Computed values

HSE predicts that Cl on Te's site next to Na on Cd's site in zinc-blende CdTe (space group F-43m) (remark: shallow levels aren't counted) has an only stable defect charge of 0 e.
HSE predicts that a Si–H defect pair (Si_Sb–H_i) in GaSb (remark: shallow levels aren't counted) has an only stable defect charge of 0 e.
HSE predicts that a P–H defect pair (P_Se–H_i) in 2H-WSe2 (remark: shallow levels aren't counted) has an only stable defect charge of 0 e.